Calculated properties

According to DFT (PBEsol), MoAl5 (P6_322, no. 182) has a volume of the conventional unit cell (12 atoms) of 181.8 Å³.